DFT results

We ran r2SCAN meta-GGA on Al3Ba2 [Immm, orthorhombic] and found that its average partial charge on barium by Bader partitioning is 1.00 e and its average partial charge on aluminum by Bader partitioning is -0.67 e.
When OsMn7 [I4/mmm, tetragonal] is calculated with r2SCAN meta-GGA, the net magnetization is 0.21 μ_B/atom.